Crystal & Space group & System & Functional & Remark & Result \\
\hline
Cu2CdI4 & P-42m & - & PBEsol & - & hole eff. mass (directional harmonic avg.) 0.538 m₀; modulus of rigidity (Hill average) 10.50 GPa; isotropic Young's modulus in the Voigt–Reuss–Hill (VRH) scheme 27.51 GPa; elastic stiffness coefficient c11 33.82 GPa; elastic stiffness coefficient c12 21.74 GPa \\
I6 Rb1 Sb1 Zn1 & P312, no. 149 & - & SCAN & doubtful & hole eff. mass (directional harmonic avg.) 3.016 m₀ \\
C1 N1 Na1 O1 & R3m, no. 160 & +2.4% biaxial strain in the (0001) plane, other dimensions held & TASK & - & hole eff. mass (directional harmonic avg.) 2.421 m₀ \\
Bi2 O6 Te1 & Cmce, no. 64 & at 3 GPa & PBEsol & - & hole eff. mass (directional harmonic avg.) 3.380 m₀; median of the optical transition energies 6.570 eV \\
Al5 As1 Ga1 P5 & P3m1, no. 156 & -2.4% biaxial strain in the (0001) plane & MS2 & - & hole eff. mass (directional harmonic avg.) 0.408 m₀ \\
Rb4ZnCdSiSn & Cm & - & mBJ & - & hole eff. mass (directional harmonic avg.) 1.592 m₀ \\
CsIrS2 & R-3m & - & mBJ & - & hole eff. mass (directional harmonic avg.) 0.981 m₀ \\
Al4 B3 P7 & Imm2, no. 44 & on the lattice of Al4B3As7 & r²SCAN & - & hole eff. mass (directional harmonic avg.) 0.293 m₀; modulus of rigidity (Hill average) 64.98 GPa; isotropic Young's modulus in the Voigt–Reuss–Hill (VRH) scheme 145.2 GPa; Poisson's ratio (Voigt–Reuss–Hill average) 0.118; isotropic aggregate VP 8.133 km s⁻¹ \\